First-principles data

Cs2VF4 (I4/mmm) by r²SCAN (remark: not the ground state) → volume of the unit cell (Z = 2) 267.7 Å³
SOD-MgO by MACE-MPA-0+D3(BJ) (machine-learned potential) → cell volume V 174.6 Å³, number of atoms in the cell 12
Th4ZrAgIn2 (I4/mcm) by r²SCAN → volume of the unit cell 883.5 Å³, number of formula units Z 4, volume per atom 27.61 Å³
ordered Zr0.75Ti0.25O2 (I-42m) by GGA-PBEsol → volume of the unit cell (24 atoms) 262.9 Å³
Ni7FeTa16O48 (C2/m) by r2SCAN+U → conventional cell volume (Z = 2) 1636 Å³, volume per atom 11.36 Å³
C2H3AuClN (P21/m) by r2SCAN+D3(BJ) → conventional cell volume 216.7 Å³, number of formula units Z 2
Ba6MgHf3RuOsO18 (Pm) by r²SCAN → unit cell volume 416.1 Å³, number of formula units Z 1, volume per atom 13.87 Å³
CaCd7Al4As4S8 (R3m) by r2SCAN+rVV10 → unit cell volume (hexagonal axes) 1761 Å³, number of formula units Z 3